Cs3AuO (P63/mmc) | r2SCAN+rVV10 | conventional cell volume (Z = 2) 355.7 Å³
In2Ga5P5Sb2 (R3m, rhombohedral) | GGA-PBEsol | conventional cell volume (hexagonal axes) 1004 Å³ | number of formula units Z 3